With r2SCAN, we obtain for Zr12In3Ga (P4/mmm, #123) (remark: metallic, and in good metals electrons carry most of the heat) a ratio of bulk modulus to shear modulus of 1.83, a speed of longitudinal sound waves of 4.93 km s⁻¹, a transverse sound velocity of 2.77 km s⁻¹, a Debye-averaged speed of sound of 3.08 km s⁻¹, a T_Debye of 328 K and a minimum lattice contribution to the thermal conductivity of 0.75 W/mK.
With r²SCAN with spin–orbit coupling, we obtain for holes in CsPbBr3 (P4/mbm) a maximum S²σ/τ at 300 K of 1.7 ×10¹⁰ W/(m K² s), a maximum S²σ/τ at 600 K of 5.8 ×10¹⁰ W/(m K² s) and a maximum S²σ/τ at 900 K of 12 ×10¹⁰ W/(m K² s).
Calculations on BaAgP (I41md, #109) with PBEsol (remark: without LO-TO splitting) yield a highest phonon wavenumber at q = 0 (without LO–TO splitting) of 279 cm⁻¹.
Calculations on Li4P4O8N4H4·4H2O (P-1, #2) with r2SCAN yield an electron effective mass of 0.60 m_e.
With r2SCAN, we obtain for As2GeO5 (Cmc21, #36) a formation energy per atom of -1.37 eV atom⁻¹.
With r2SCAN, we obtain for Ba3Zn2 (P4/mbm, #127) an electron population outside the atomic regions per formula unit of 0.16.
With r²SCAN with HSE06 band edges, we obtain for an aluminum-on-zirconium substitution in tetragonal ZrO2 a (2+/+) CTL above the VBM of 1.13 eV, a (2+/+) CTL below the CBM of 4.58 eV, a (+/-) CTL above the VBM of 1.43 eV and a (+/-) CTL below the CBM of 4.27 eV.
Calculations on NbPt (Amm2, #38) (+1% axial strain in the [001] direction) with r2SCAN yield a density of states within about 0.2 eV of the Fermi energy of 0.854 states/eV per atom.